Calculations on Al3 Cr1 (Pm-3m) with r²SCAN yield an electronic density of states at the Fermi level N(EF) of 0.31 per eV per atom. With r2SCAN+U+rVV10, we obtain for Br5 Co1 Cu1 Rb1 (C2/c) a principal EFG component Vzz at the Rb site of 1.95 ×10²¹ V/m², an asymmetry parameter of the electric field gradient at Rb of 0.29, a Rb quadrupolar coupling magnitude of 6.31 MHz, a highest pure quadrupole resonance frequency of rubidium of 3.20 MHz, a principal EFG component Vzz at the Cu site of -10.9 ×10²¹ V/m² and an asymmetry parameter of the electric field gradient at Cu of 0.11. Calculations on Al1 In1 Se3 Te1 Zn1 (P1) with HSE06 yield a calculated smallest valence-to-conduction band separation at the same k-point of 2.15 eV, a calculated SOC-corrected band gap of 2.05 eV and a calculated lowest direct bandgap including spin-orbit interaction of 2.05 eV. Calculations on Ga1 Pt2 Sc4 Zn1 (R-3m) with r²SCAN yield a Sc 3d partial density of states at the Fermi level per eV per Sc atom of 0.46, a Pt 5d partial density of states at the Fermi level per eV per Pt atom of 0.24, a Zn 3d partial density of states at the Fermi level per eV per Zn atom of 0.007, a Ga 4s partial density of states at the Fermi level per eV per Ga atom of 0.032 and a Ga 4p partial density of states at the Fermi level per eV per Ga atom of 0.35. With r2SCAN+D3(BJ), we obtain for Br2 Cl4 Hf3 (P3m1) ((0001) biaxial strain, ε∥ = -2.25%, ε⊥ = 0) a harmonic mean of the directional hole effective masses of 0.556 m0 and an average in-plane stress (σxx + σyy)/2 (tensile > 0) of -4.636 GPa. Calculations on antisite cadmium on the magnesium sublattice (Cd_Mg) in Cd1 Mg1 Te2 (R3m) (in the growth regime where the defect forms most readily) with r2SCAN+rVV10 with HSE06 band edges yield an E_form (EF at midgap) of -0.01 eV. Calculations on an oxygen self-interstitial (O_i) in Mg6 O8 Zr1 (Fm-3m) with HSE06 (remark: further charges may be stable; The perfect crystal gains by a distortion that a defect or a carrier set off in another calculation, so it is probably unstable at 0 K, and these numbers are for the undistorted form) yield an acceptor ionization energy (-1/0) of 2.29 eV, an acceptor level (-1/0) below Ec of 3.92 eV, a double acceptor level (-2/-1) above Ev of 3.64 eV and a double acceptor level (-2/-1) below Ec of 2.57 eV. Calculations on amorphous Ga15Sb10Te75 with r2SCAN+D3 (remark: a learned potential made the glass) yield a formation energy E_f of -0.075 eV per atom. Calculations on calcium tungstate (I4_1/a) with r²SCAN yield an EST (hole) of 0.45 eV and a hole polaron level above the VBM of 1.65 eV. Calculations on Au1 Ni2 Pt6 (C2/m) with r²SCAN yield an electronic density of states at the Fermi level N(EF) of 0.64 per eV per atom. Calculations on HfMoP (P-62m) with r²SCAN yield an unscreened Drude ħω_p of 2.58 eV, a lowest of the three principal unscreened plasma energies of 2.13 eV, a first (lowest) plasmon energy of 21.85 eV, a solar-weighted absorptance of an optically thick sample of 50 %, a daylight transmittance of a 10 nm film of 16 % and a hyperbolic bandwidth of 0.00 eV. Calculations on Au2 Sn1 Te1 (P2_1/m) with r2SCAN+rVV10 yield a density of states at the Fermi energy including spin-orbit interaction of 0.27 per eV per atom. Calculations on α-ThSi2-type lanthanum digermanide (compare: elements) with LDA yield a DFT-LDA atomic volume of 22.67 Å3/atom and an E_f (LDA) of -0.732 eV per atom. Calculations on Cs1 K1 O2 Pd1 (C2/m) (fixed KRbPdO2 cell) with PBEsol yield a minimum optical phonon frequency ω_min at the Γ point (imaginary modes negative) of 63.62 cm^-1. Calculations on B3 magnesium selenide (biaxially strained by -0.8% in the (001) plane) with PBEsol on HSE06 bands+SOC yield a 300 K electron mobility averaged over x, y and z of 315.5 cm²/(V s), a mean μe in the strained plane at 300 K of 315.6 cm²/(V s), an electron drift mobility at 300 K, perpendicular to the strain plane of 315.4 cm²/(V s), a p-type carrier mobility at 300 K (orientational average) of 15.85 cm²/(V s), a ⟨μh⟩ in the strained plane (300 K) of 16.72 cm²/(V s) and an out-of-plane hole mobility at 300 K (normal to the strain plane) of 14.11 cm²/(V s). With r2SCAN+SOC, we obtain for Ba1 O8 P2 Zn2 (P2_1/c) a valence-band spin splitting of 0.00 meV, a coefficient α of the SOC-induced valence-band spin splitting of 0.00 eV Å, a CB spin splitting of 0.00 meV and a spin-splitting parameter α of the conduction band of 0.00 eV Å. Calculations on Rh1 Si2 Y3 (Pnma) with r²SCAN yield an Y 4d electron count per atom (filled states) of 2.0, an occupied Y 4d band centre relative to EF of -2.02 eV, a Rh 4d electron count per atom (filled states) of 8.4, an occupied Rh 4d band centre relative to EF of -2.76 eV, a Si 3p electron count per atom (filled states) of 3.2 and an occupied Si 3p band centre relative to EF of -2.18 eV. With HSE06, we obtain for strontium peroxide (Immm) a calculated bandgap of 4.24 eV. Calculations on As3 Ba2 Cu1 (Fmmm) with r2SCAN+rVV10 yield a CIELAB lightness of 70, a CIELAB red-green coordinate a* of -2, a CIELAB b* (+ yellow, − blue) of -1 and a C* value in CIELAB color space of 3. Calculations on C14H24Si2 (C2/m) (under an applied pressure of 1 GPa) with HISS yield a calculated smallest direct gap of 6.040 eV and a harmonic mean of the directional hole effective masses of 2.484 m0. Calculations on n-type carriers in Br6 Pb2 Pd1 (P2_1/c) with r2SCAN+SOC (remark: The undoped crystal's own electrons and holes change the coefficient by 10 μV/K or more up to 10¹⁸ per cm³ at 900 K, and the second set's often at heavier doping and lower temperature too. Those values hang on the gap, and on giving electrons and holes the same relaxation time. r2SCAN usually makes a gap too narrow. HSE06 gives these bands a gap of 2.34 eV) yield a maximum power factor divided by relaxation time at 300 K of 11 ×10¹⁰ W/(m K² s), a maximum power factor divided by relaxation time at 600 K of 11 ×10¹⁰ W/(m K² s) and a maximum power factor divided by relaxation time at 900 K of 8.9 ×10¹⁰ W/(m K² s). With r2SCAN+rVV10, we obtain for Ag1 Ba2 Sb1 (Amm2) an average atomic basin volume of barium from Bader analysis of 31.7 Å3, an average atomic basin volume of silver from Bader analysis of 38.3 Å3 and an average atomic basin volume of antimony from Bader analysis of 46.9 Å3. Calculations on Ge1 P1 Se3 (P2_1/c) with a learned potential, on a structure that the potential relaxed and DFT didn't yield an equilibrium volume V0 from ML force field relaxation only (no DFT relaxation) of 24.48 Å3/atom, a formation energy from a machine-learning potential on its own relaxed structure without DFT relaxation of -0.164 eV per atom and a ΔE_MLIP vs. competing phases (MLIP-relaxed, not DFT-relaxed) of 68 meV/atom. With r2SCAN+U, we obtain for Li2Co(SO4)2 (P21/c) an average atomic basin volume of lithium from Bader analysis of 3.0 Å3, an average atomic basin volume of cobalt from Bader analysis of 9.5 Å3, an average atomic basin volume of sulfur from Bader analysis of 3.4 Å3 and an average atomic basin volume of oxygen from Bader analysis of 15.5 Å3.